Computed values

At the LDA+U level, Cs2AuCuO4 in No. 38 shows a unit cell volume of 341.5 Å³ and a number of formula units Z of 2.

At the OFR2 level, half-Heusler HfPdSn shows a unit cell volume (12 atoms) of 248.4 Å³.

At the GGA-PBE level, AuCuSnBi in P3m1 shows a unit cell volume (4 atoms) of 91.85 Å³ and a volume per atom of 22.96 Å³.

According to PET-MAD-S 1.6+D3(BJ) (machine-learned potential), AuScBr4 in No. 12 has a unit cell volume of 337.3 Å³ and a number of formula units Z of 2.

At the GGA-PBE level, Hf4Sn2SiGeO16 in No. 115 shows a unit cell volume of 296.9 Å³ and a number of formula units Z of 1.

According to GGA-PBEsol, Ta2Sn2C in No. 164 has a unit cell volume of 90.60 Å³, a number of formula units Z of 1 and a volume per atom of 18.12 Å³.

According to rev-vdW-DF2, AlBAs2 in No. 51 has a unit cell volume of 172.6 Å³ and a number of atoms in the cell of 8.

At the GGA-PBE level, spinel Y2MgSe4 shows a unit cell volume (56 atoms) of 1594 Å³.

According to SevenNet-0 (machine-learned potential), zinc-blende cadmium(II) selenide has a unit cell volume (8 atoms) of 239.7 Å³.

At the r²SCAN level, stannite Ag2CdGeSe4 in No. 121 shows a unit cell volume of 423.3 Å³, a number of atoms in the cell of 16 and a volume per atom of 26.46 Å³.

At the r²SCAN level, Th(SeO3)2 (thorium(IV) selenite) in No. 33 shows a unit cell volume (36 atoms) of 542.5 Å³ and a volume per atom of 15.07 Å³.

At the GGA-PBEsol level, Sb3AlN3P in No. 156 (remark: doubtful: two programs disagree under PBEsol) shows a unit cell volume of 154.6 Å³ and a number of atoms in the cell of 8.